Mn₂Th₄Sb₃N₄ in #139
functional: r²SCAN
ρ: 8.52 g/cm3
signed distance to the hull of all other phases (positive above): 5 meV per atom
atomisation energy per atom: 5.83 eV atom⁻¹
electronic DOS g(EF): 0.16 per eV per atom